Q: What does r2SCAN meta-GGA give for orthorhombic BaSrPdO$_3$ (Imm2, orthorhombic)?
A: The density is 6.44 g/cm³, the energy above competing phases is 15 meV/atom and the cohesive energy is 4.97 eV/atom.

Q: What does DFT (PBE) give for orthorhombic LiMg$_3$MnTe$_5$ (C222$_1$, orthorhombic)?
A: The computed band gap is 0.00 eV.

Task: estimate the r2SCAN+rVV10 result for a (0001)-oriented rhombohedral PbCd$_2$Br$_6$ surface (R$\bar{3}$m, rhombohedral).
Answer: surface energy 0.10 J/m2

Task: estimate the r2SCAN meta-GGA result for tetragonal LiSc(SO$_4$)$_2$ (P4$_2$/m, tetragonal).
Answer: volume 14.1 Å³/atom

Task: estimate the DFT (PBEsol) result for the −1%-strained Ir/Ni$_1$/Co$_2$/Pd$_1$/Au$_1$ heterostructure.
Answer: strain energy of magnet and cap 2.00 J/m²

Q: What does r2SCAN+rVV10 give for PbGe4Se5 (R3m)?
A: The density is 6.18 g/cm³, the energy above competing phases is 67 meV/atom and the cohesive energy is 3.55 eV/atom.

Q: What does rVV10 give for an atomically thin sheet of BiInI₂Br₄ (P1, No. 1) (3 monolayers)?
A: The cleavage energy is 0.25 J/m2.

Q: What does r2SCAN meta-GGA give for tetragonal NaCuIn$_2$S$_4$ (I$\bar{4}$2m, tetragonal)?
A: The density is 3.89 g/cm³ and the energy above competing phases is 53 meV/atom.